DFT results

crystal	symmetry	system	functional	remark	result
ScSnSe3	Cmc21, orthorhombic	-	r²SCAN+rVV10	-	lightness in the CIE L*a*b* color space 65; CIELAB red-green coordinate a* -1; CIELAB b* 2; CIE 1976 a,b chroma 2
GeSb3	R-3m, rhombohedral	-	HSE06	doubtful	N(E) within ~0.4 eV of EF 0.339 states/eV per atom; mixing enthalpy (reference states: Sb and Ge, both in space group R-3m) 35.51 meV/atom
manganese metatitanate-II	-	-	r²SCAN+U shifted to the HSE06 gap	-	direct absorption onset at α = 1 μm⁻¹ 3.33 eV; calculated offset of the absorption onset above the band gap 0.02 eV; direct absorption onset at α = 10 μm⁻¹ 3.38 eV; linear absorption coefficient (direct transitions, 589 nm) 0.00 per μm; ideal solar cell efficiency for a 0.5 μm thick absorber with direct absorption only 2.1 %
BaSeF6	R-3m, rhombohedral	holes in the valence band	HSE06+SOC	-	peak thermoelectric power factor per relaxation time at 300 K 16 ×10¹⁰ W/(m K² s); peak thermoelectric power factor per relaxation time at 600 K 31 ×10¹⁰ W/(m K² s); peak thermoelectric power factor per relaxation time at 900 K 36 ×10¹⁰ W/(m K² s)
Na3LiP2O7	C2221, orthorhombic	(001) surface plane, outermost layer a half layer of Na, subsurface O, from the bulk band edges	HSE06	-	VBM depth below vacuum 7.16 eV
hexagonal V2AlC (0001)/orthorhombic GeSe (100)	-	-	r²SCAN+rVV10 with HSE06 band edges	this method failed a lab check: a barrier's change between two metals on one substrate	Schottky barrier height for electrons 0.06 eV; Schottky barrier height for holes 1.27 eV
Cs3NaCu2Cl6	P-3m1, trigonal	-	r²SCAN+rVV10	-	calculated smallest direct gap 2.29 eV
TlH2SCl	Pmma, orthorhombic	-	r²SCAN+rVV10	-	E_above_hull 51 meV/atom; energy of cohesion 2.82 eV per atom; mass density 3.97 g cm⁻³; energy of formation including the spin-orbit interaction -0.504 eV per atom